First-principles data

formula	symmetry	case	functional	remark	result
ordered Ta₀.₅Nb₀.₅S₀.₅Se₁.₅	P3m1	neutral tantalum-site vacancy, pure-element reservoirs, 24-atom supercell	DFT-LDA	doubtful: it includes the strain energy of another functional's geometry	formation enthalpy 4.11 eV
Ti2VC2N	I4mm	-	DFT (PBEsol)	-	near-Fermi-level density of states (DOS, window half-width ≈ 0.2 eV) 0.423 states/eV per atom; Voigt–Reuss–Hill shear modulus 211.6 GPa; VRH Young's modulus 512.7 GPa; elastic constant C11 579.7 GPa; elastic constant C12 189.6 GPa; elastic constant C13 137.6 GPa